Reported measurements

| composition | cell volume V [Å³], lab-measured |
|---|---|
| CaTiO3 (cubic perovskite, Pm-3m, 5 atoms per cell, high-temperature phase, above 1634 K) | 59.17 |